Calculated properties

tetragonal Ba4GaSb4 (space group P42/nmc); r2SCAN+rVV10; energy above the convex hull 47 meV atom⁻¹; cohesive energy E_c 3.67 eV atom⁻¹; DOS(E_F) 0.58 per eV per atom; band value of the electronic specific heat coefficient 12.33 mJ/(mol K²); ρ_calc 5.19 g/cc; ΔH_f (incl. SOC) -1.107 eV atom⁻¹
orthorhombic Ni5Al (space group Pmmn); PBEsol+DMFT; Sommerfeld parameter γ 38.370 mJ/(mol K²)
orthorhombic Ga2SiTe5 (space group Cmc21); PET-MAD, harmonic, at constant volume, on a structure that the potential relaxed and DFT didn't; MLIP harmonic C_V(298 K) 189.6 J/(mol K)
monoclinic VNbCN (space group C2/m); PBEsol+DMFT; Sommerfeld parameter γ 4.500 mJ/(mol K²)
rhombohedral La2SbS (space group R-3m); r2SCAN+rVV10; energy above the convex hull 39 meV atom⁻¹; cohesive energy E_c 5.54 eV atom⁻¹; DOS(E_F) 0.45 per eV per atom; band value of the electronic specific heat coefficient 4.24 mJ/(mol K²); ρ_calc 6.00 g/cc; ΔH_f (incl. SOC) -1.956 eV atom⁻¹
BaAuTe2 (space group I-42d); r2SCAN+rVV10; energy above the convex hull 103 meV atom⁻¹; cohesive energy E_c 3.76 eV atom⁻¹; DOS(E_F) 0.23 per eV per atom; band value of the electronic specific heat coefficient 2.12 mJ/(mol K²); ρ_calc 7.50 g/cc; ΔH_f (incl. SOC) -0.993 eV atom⁻¹
Au5Sn with Fe on 2 of 20 Au sites and Pb on 2 of 4 Sn sites; DFT (r2SCAN) (remark: it fails the test of stability); relative volume of formation -0.45 %; formation enthalpy ΔH_f 0.0423 eV/atom; energy relative to competing phases 0.0899 eV/atom
orthorhombic W2B3 (space group Imm2); DFT (r2SCAN); energy above the convex hull 73 meV atom⁻¹; cohesive energy E_c 7.20 eV atom⁻¹; DOS(E_F) 0.25 per eV per atom; band value of the electronic specific heat coefficient 2.95 mJ/(mol K²); ρ_calc 13.7 g/cc; ΔH_f (incl. SOC) -0.275 eV atom⁻¹